| Compound | Space group | Theory | Result |
|---|---|---|---|
| TiVCN | R3m, rhombohedral | PET-OMat-S (machine-learned potential) | cell volume V (hexagonal axes) 112.8 Å³; number of formula units Z 3; volume per atom 9.398 Å³ |
| Tl₂CdAs₂Te₅ | R3m, rhombohedral | r2SCANh | unit cell volume (hexagonal axes, 30 atoms) 954.0 Å³ |
| Cd3F2Cl4 | I4/mmm | PBEsol+D3(BJ) | cell volume V (Z = 2) 474.0 Å³ |
| Mn4Bi3 | C2/m | PET-OMat-S (machine-learned potential) | unit cell volume 602.5 Å³; number of atoms in the cell 28 |
| K₂₄Ag₇GaF₄₈ (potassium silver gallium fluoride) | P1̄, triclinic | r2SCAN meta-GGA | volume of the conventional unit cell (Z = 1) 1310 Å³ |
| hafnium titanate | Pmn2₁, orthorhombic | GGA-PBE | unit cell volume (12 atoms) 229.3 Å³; volume per atom 19.11 Å³ |
| zinc pyrovanadate | P2₁/c, monoclinic | r2SCAN meta-GGA | volume of the unit cell 514.8 Å³; number of atoms in the cell 44 |
| NiCdC₆N₆ | Fm3̄m, cubic | GGA-PBEsol | unit-cell volume (56 atoms) 1210 Å³ |
| sodium niobate | Amm2, orthorhombic | GGA-PBE | volume of the unit cell (10 atoms) 127.1 Å³ |
| RaMgGe | P4/nmm | r2SCAN meta-GGA | unit-cell volume (6 atoms) 183.0 Å³; volume per atom 30.50 Å³ |
| Fe₃GaSi₂ (iron gallium silicide) | P3̄m1, trigonal | r2SCAN meta-GGA | unit-cell volume (6 atoms) 63.48 Å³; volume per atom 10.58 Å³ |
| LiInPI | R3m, rhombohedral | GGA-PBEsol | volume of the conventional unit cell (hexagonal axes, 12 atoms) 292.5 Å³; volume per atom 24.38 Å³ |